DFT results

monoclinic Ca$_6$Se$_5$ [#12] by r2SCAN+rVV10 => energy separation between the two highest valence bands 2.59 eV